Within PET-OMat-S (machine-learned potential), monoclinic Sn5BiSe6 in C2/m, No. 12 is found to have a unit cell volume (Z = 2) of 675.0 Å³ and a volume per atom of 28.12 Å³.